DFT results

NbAu3Se2STe (#8); WC (remark: doubtful: it includes the strain energy of another functional's geometry); energy of mixing from Au3NbSe3Te and Au3NbS3Te in the R3m structure: -2.126 meV/atom